Simulation summary

PBEsol+DMFT run on Sc2RuAl [Fm-3m] finished: Sommerfeld coefficient γ = 5.596 mJ/(mol K²)
r2SCAN+rVV10 run on Ba4BiAsO [I4mm] finished: constant-volume heat capacity at 50 K = 100.8 J/(mol K), constant-volume heat capacity at 100 K = 140.7 J/(mol K), constant-volume heat capacity at 200 K = 163.1 J/(mol K), constant-volume heat capacity at 298 K = 168.7 J/(mol K), constant-volume heat capacity at 600 K = 172.9 J/(mol K), constant-volume heat capacity at 1000 K = 174.3 J/(mol K)
DFT-r2SCAN run on YCuZnAs2 [P3m1] finished: constant-volume heat capacity at 50 K = 43.5 J/(mol K), constant-volume heat capacity at 100 K = 87.0 J/(mol K), constant-volume heat capacity at 200 K = 113.0 J/(mol K), constant-volume heat capacity at 298 K = 119.0 J/(mol K), constant-volume heat capacity at 600 K = 123.5 J/(mol K), constant-volume heat capacity at 1000 K = 124.0 J/(mol K)
DFT-r2SCAN run on LuCu2O4 [C2/c] finished: vibrational contribution to the entropy at 50 K = 7.7 J/(mol K), vibrational contribution to the entropy at 100 K = 32.2 J/(mol K), vibrational contribution to the entropy at 200 K = 86.8 J/(mol K), vibrational contribution to the entropy at 298 K = 135.8 J/(mol K), vibrational contribution to the entropy at 600 K = 240.8 J/(mol K), vibrational contribution to the entropy at 1000 K = 326.2 J/(mol K)
DFT-r2SCAN run on TiRhPtSn [I-4m2] finished: ΔE_hull = 108 meV/atom, E_coh per atom = 5.49 eV atom⁻¹, density of states at the Fermi level = 0.28 per eV per atom, Sommerfeld parameter γ from the bare DOS at EF = 2.60 mJ/(mol K²), density ρ = 12.04 g/cc, formation enthalpy with spin-orbit coupling = -0.712 eV atom⁻¹
DFT-r2SCAN run on Sc3MgCo8 [R3m] finished: ΔE_hull = 0.0 meV/atom, E_coh per atom = 4.52 eV atom⁻¹, density of states at the Fermi level = 1.07 per eV per atom, Sommerfeld parameter γ from the bare DOS at EF = 30.1 mJ/(mol K²), density ρ = 6.42 g/cc
DFT-r2SCAN run on Ir3ZnIn2 [P4/mmm] finished: ΔE_hull = 62 meV/atom, E_coh per atom = 4.78 eV atom⁻¹, density of states at the Fermi level = 0.20 per eV per atom, Sommerfeld parameter γ from the bare DOS at EF = 2.82 mJ/(mol K²), density ρ = 15.41 g/cc, formation enthalpy with spin-orbit coupling = -0.149 eV atom⁻¹
DFT-r2SCAN run on Ti8Ir7Al15 [Imm2] finished: ΔE_hull = 0.0 meV/atom, E_coh per atom = 5.60 eV atom⁻¹, density of states at the Fermi level = 0.53 per eV per atom, Sommerfeld parameter γ from the bare DOS at EF = 37.5 mJ/(mol K²), density ρ = 7.85 g/cc, formation enthalpy with spin-orbit coupling = -0.893 eV atom⁻¹
PBEsol+DMFT run on perovskite-type SmRh3B finished: Sommerfeld coefficient γ = 11.125 mJ/(mol K²)
DFT-r2SCAN run on Sc3Co [P2_12_12_1] finished: ΔE_hull = 17 meV/atom, E_coh per atom = 4.33 eV atom⁻¹, density of states at the Fermi level = 0.92 per eV per atom, Sommerfeld parameter γ from the bare DOS at EF = 8.72 mJ/(mol K²), density ρ = 3.99 g/cc
DFT-r2SCAN run on Mo3Mn3C [Fd-3m] finished: ΔE_hull = 11 meV/atom, E_coh per atom = 4.93 eV atom⁻¹, density of states at the Fermi level = 0.52 per eV per atom, Sommerfeld parameter γ from the bare DOS at EF = 8.61 mJ/(mol K²), density ρ = 8.52 g/cc
r2SCAN+rVV10 run on YGaI [P-3m1] finished: ΔE_hull = 0.0 meV/atom, E_coh per atom = 4.17 eV atom⁻¹, density of states at the Fermi level = 0.21 per eV per atom, Sommerfeld parameter γ from the bare DOS at EF = 1.50 mJ/(mol K²), density ρ = 5.53 g/cc, formation enthalpy with spin-orbit coupling = -1.219 eV atom⁻¹
DFT-r2SCAN run on ScTaRh2 [P4/mmm] finished: ΔE_hull = 90 meV/atom, E_coh per atom = 6.43 eV atom⁻¹, density of states at the Fermi level = 0.83 per eV per atom, Sommerfeld parameter γ from the bare DOS at EF = 7.80 mJ/(mol K²), density ρ = 11.13 g/cc, formation enthalpy with spin-orbit coupling = -0.710 eV atom⁻¹
r2SCAN+rVV10 run on In2Se3 [C2/m] finished: vibrational contribution to the entropy at 50 K = 34.0 J/(mol K), vibrational contribution to the entropy at 100 K = 86.5 J/(mol K), vibrational contribution to the entropy at 200 K = 160.5 J/(mol K), vibrational contribution to the entropy at 298 K = 208.0 J/(mol K), vibrational contribution to the entropy at 600 K = 293.5 J/(mol K), vibrational contribution to the entropy at 1000 K = 357.0 J/(mol K); vs lab value: In2Se3 (hexagonal): standard entropy 201.3 J/(mol K) (298 K)
DFT-r2SCAN run on Zr2O(AsO4)2 [Cmce] finished: constant-volume heat capacity at 50 K = 36 J/(mol K), constant-volume heat capacity at 100 K = 105 J/(mol K), constant-volume heat capacity at 200 K = 191 J/(mol K), constant-volume heat capacity at 298 K = 237 J/(mol K), constant-volume heat capacity at 600 K = 292 J/(mol K), constant-volume heat capacity at 1000 K = 312 J/(mol K)
DFT-r2SCAN run on YPd3Pt2 [R-3m] finished: ΔE_hull = 57 meV/atom, E_coh per atom = 5.25 eV atom⁻¹, density of states at the Fermi level = 0.60 per eV per atom, Sommerfeld parameter γ from the bare DOS at EF = 8.52 mJ/(mol K²), density ρ = 13.44 g/cc, formation enthalpy with spin-orbit coupling = -0.608 eV atom⁻¹
DFT-r2SCAN run on Sc4As3S [Cmmm] finished: vibrational contribution to the entropy at 50 K = 12.0 J/(mol K), vibrational contribution to the entropy at 100 K = 60.0 J/(mol K), vibrational contribution to the entropy at 200 K = 158.4 J/(mol K), vibrational contribution to the entropy at 298 K = 229.6 J/(mol K), vibrational contribution to the entropy at 600 K = 363.2 J/(mol K), vibrational contribution to the entropy at 1000 K = 464.0 J/(mol K)
DFT-r2SCAN run on Pd2CuIn [Fm-3m] finished: ΔE_hull = 22 meV/atom, E_coh per atom = 4.04 eV atom⁻¹, density of states at the Fermi level = 0.37 per eV per atom, Sommerfeld parameter γ from the bare DOS at EF = 3.52 mJ/(mol K²), density ρ = 10.64 g/cc
r2SCAN+rVV10 run on antarcticite (CaCl2·6H2O) finished: vibrational contribution to the entropy at 50 K = 23 J/(mol K), vibrational contribution to the entropy at 100 K = 88 J/(mol K), vibrational contribution to the entropy at 200 K = 216 J/(mol K), vibrational contribution to the entropy at 298 K = 321 J/(mol K), vibrational contribution to the entropy at 600 K = 552 J/(mol K), vibrational contribution to the entropy at 1000 K = 752 J/(mol K); vs lab value: standard entropy 285 J/(mol K) for CaCl2(H2O)6 (trigonal)
DFT-r2SCAN run on Zr4Cr4Si7 [I4/mmm] finished: ΔE_hull = 26 meV/atom, E_coh per atom = 5.23 eV atom⁻¹, density of states at the Fermi level = 0.51 per eV per atom, Sommerfeld parameter γ from the bare DOS at EF = 18.0 mJ/(mol K²), density ρ = 5.57 g/cc
PET-OMAD-S (machine-learned potential) run on CuAu-ordered AlGaN2 finished: isotropically averaged linear thermal expansion coefficient (TEC) at room temperature = 3.632 10⁻⁶/K, Grüneisen constant γ at room temperature = 0.811, CP(T = 300 K) = 66.80 J/(mol K), entropy at 298.15 K = 54.72 J/(mol K)
DFT-r2SCAN run on GdRuIrGe2 [I-4m2] finished: ΔE_hull = 0.0 meV/atom, E_coh per atom = 5.83 eV atom⁻¹, density of states at the Fermi level = 0.34 per eV per atom, Sommerfeld parameter γ from the bare DOS at EF = 4.00 mJ/(mol K²), density ρ = 11.15 g/cc, formation enthalpy with spin-orbit coupling = -0.781 eV atom⁻¹
DFT-r2SCAN run on Ti3CrC2As2 [P3m1] finished: ΔE_hull = 66 meV/atom, E_coh per atom = 5.61 eV atom⁻¹, density of states at the Fermi level = 0.42 per eV per atom, Sommerfeld parameter γ from the bare DOS at EF = 7.92 mJ/(mol K²), density ρ = 5.94 g/cc
DFT-r2SCAN run on Ca6InGa2 [Immm] finished: ΔE_hull = 34 meV/atom, E_coh per atom = 2.69 eV atom⁻¹, density of states at the Fermi level = 0.73 per eV per atom, Sommerfeld parameter γ from the bare DOS at EF = 15.48 mJ/(mol K²), density ρ = 2.90 g/cc
PBEsol+DMFT run on TiFe6Ge4Si2 [P6/mmm], +3% uniaxial strain along [1-100] finished: Sommerfeld coefficient γ = 129.73 mJ/(mol K²)
DFT-r2SCAN run on Na4Sc3US8 [R-3m] finished: ΔE_hull = 19 meV/atom, E_coh per atom = 4.78 eV atom⁻¹, density of states at the Fermi level = 0.09 per eV per atom, Sommerfeld parameter γ from the bare DOS at EF = 3.4 mJ/(mol K²), density ρ = 3.56 g/cc, formation enthalpy with spin-orbit coupling = -1.931 eV atom⁻¹
r2SCAN+U run on MgTaV2O6 [P1] finished: constant-volume heat capacity at 50 K = 18 J/(mol K), constant-volume heat capacity at 100 K = 62 J/(mol K), constant-volume heat capacity at 200 K = 143 J/(mol K), constant-volume heat capacity at 298 K = 187 J/(mol K), constant-volume heat capacity at 600 K = 231 J/(mol K), constant-volume heat capacity at 1000 K = 242 J/(mol K)
DFT-r2SCAN run on Mg2Al5 [C2/c] finished: ΔE_hull = 59 meV/atom, E_coh per atom = 3.01 eV atom⁻¹, density of states at the Fermi level = 0.36 per eV per atom, Sommerfeld parameter γ from the bare DOS at EF = 5.95 mJ/(mol K²), density ρ = 2.48 g/cc
DFT-r2SCAN run on Fe0.55P0.19Co0.18B0.08 glass (remark: a learned potential made the glass) finished: vibrational entropy (300 K) = 3.16 k_B per atom, E_ZPE = 45.4 meV/atom
r2SCAN+rVV10 run on amorphous ZnSnOx (Zn:Sn = 64:36) (remark: a learned potential made the glass) finished: vibrational entropy (300 K) = 2.63 k_B per atom, E_ZPE = 62.1 meV/atom
DFT-r2SCAN run on Ta5S8 [P6_3/mmc] finished: ΔE_hull = 0.0 meV/atom, E_coh per atom = 6.12 eV atom⁻¹, density of states at the Fermi level = 0.35 per eV per atom, Sommerfeld parameter γ from the bare DOS at EF = 10.8 mJ/(mol K²), density ρ = 8.05 g/cc, formation enthalpy with spin-orbit coupling = -1.234 eV atom⁻¹
DFT-r2SCAN run on VMn2Rh3 [Pmmm] finished: ΔE_hull = 22 meV/atom, E_coh per atom = 5.03 eV atom⁻¹, density of states at the Fermi level = 0.56 per eV per atom, Sommerfeld parameter γ from the bare DOS at EF = 7.98 mJ/(mol K²), density ρ = 9.48 g/cc